First-principles data

Compound & Theory & Remark & Result \\
\hline
Cd$_{3}$Pd/a-HfO$_{2}$ interface & r2SCAN with HSE06 band edges & a learned potential made the glass; doubtful & Schottky barrier Φ$_{p}$ 4.01 eV \\
crystalline Ta$_{3}$MoN$_{4}$/a-HfO$_{2}$ interface, with 7 interfacial O atoms per nm² & r2SCAN with HSE06 band edges & a learned potential made the glass; doubtful & Schottky barrier Φ$_{p}$ 2.667 eV \\
Pt$_{3}$Mn/a-ZrO$_{2}$ interface & r2SCAN with HSE06 band edges & a learned potential made the glass; doubtful & Schottky barrier Φ$_{p}$ 2.957 eV \\
Ti$_{3}$W/a-Al$_{2}$O$_{3}$ interface & r2SCAN with HSE06 band edges & a learned potential made the glass; doubtful & Schottky barrier Φ$_{p}$ 4.674 eV \\
epitaxial SrTiO$_{3}$ on Si(001), with 0 added O atoms & r2SCAN with dielectric-dependent hybrid r2SCAN band edges & this method failed its lab check & valence-band offset ΔE$_{v}$ (barrier for holes from Si into SrTiO$_{3}$) 2.40 eV; internal photoemission threshold 1.36 eV \\
W$_{3}$Zr/a-SiO$_{2}$ interface & r2SCAN with HSE06 band edges & a learned potential made the glass; doubtful & Schottky barrier Φ$_{p}$ 5.487 eV \\
a-Y$_{0.7}$Ga$_{0.3}$O$_{1.5}$ on GaN & r2SCAN with hybrid band edges & a learned potential made the glass & valence-band offset ΔE$_{v}$ (barrier for holes from GaN into Y$_{0.7}$Ga$_{0.3}$O$_{1.5}$) 1.147 eV \\
OsRh/a-HfSiO$_{4}$ interface & r2SCAN with HSE06 band edges & a learned potential made the glass; doubtful & Schottky barrier Φ$_{p}$ 3.91 eV \\
crystalline PtRu on amorphous ZrO2 with 7 O/nm² between them & r2SCAN with HSE06 band edges & a learned potential made the glass; doubtful & Schottky barrier Φ$_{p}$ 1.915 eV \\
Ag(111)/single-layer BiOI contact & r2SCAN+rVV10 with HSE06 band edges & this method failed a lab check: a barrier's change between two contacts, against spectra & Schottky barrier Φ$_{p}$ 2.62 eV \\
monolayer PbI2 on Td-WTe2 & r2SCAN+rVV10 with HSE06 band edges & this method failed a lab check: a barrier's change between two contacts, against spectra & Schottky barrier Φ$_{p}$ 2.17 eV \\
largely disordered Ti3Ca on amorphous HfO2 & r2SCAN with HSE06 band edges & a learned potential made the glass; doubtful & Schottky barrier Φ$_{p}$ 4.557 eV \\